Calculated properties

## CsTlFe2Br8 (P-1)
r²SCAN+U+rVV10 shifted to the HSE06 gap results
refractive index for 589 nm light polarised at an angle of 42° to the a-axis: 1.96
principal refractive index at 589 nm (48° from b): 2.00
589 nm refractive index for polarization 31° off the c-axis: 2.04

## K₂Mn₃V₂O₈(CO₃) (P6₃/m)
r²SCAN+U shifted to the HSE06 gap results
ordinary index no at 589 nm (E ⊥ c): 2.01
c-axis refractive index at 589 nm: 2.02

## Ra3PbSe4 (Cmmm)
r²SCAN+rVV10 shifted to the HSE06 gap results
n (E ∥ a, λ = 589 nm): 2.65
n (E ∥ b, λ = 589 nm): 2.67
c-axis refractive index at 589 nm: 2.72

## RbLaHgS₃ (Cmcm)
r²SCAN+rVV10 shifted to the HSE06 gap results
n (E ∥ a, λ = 589 nm): 2.42
n (E ∥ b, λ = 589 nm): 2.30
c-axis refractive index at 589 nm: 2.48

## MnTiO₄ (I4̄m2)
r²SCAN+U shifted to the HSE06 gap results
ordinary index no at 589 nm (E ⊥ c): 3.21
c-axis refractive index at 589 nm: 2.58

## Na2BaTi2Si4O14 (Ima2)
r²SCAN shifted to the HSE06 gap results
n (E ∥ a, λ = 589 nm): 1.72
n (E ∥ b, λ = 589 nm): 1.72
c-axis refractive index at 589 nm: 1.82
measured: refractive index 1.732 (batisite, at 589 nm, middle principal value)

## Cs₂Li₃AlO₄ (Ibam)
r²SCAN shifted to the HSE06 gap results
n (E ∥ a, λ = 589 nm): 1.74
n (E ∥ b, λ = 589 nm): 1.74
c-axis refractive index at 589 nm: 1.78

## C12H23PSe (P-1)
r²SCAN+rVV10 shifted to the HSE06 gap results
principal refractive index at 589 nm (15° from b): 1.70
589 nm refractive index for polarization 41° off the c-axis: 1.72
refractive index at 589 nm nearly parallel to a*: 1.81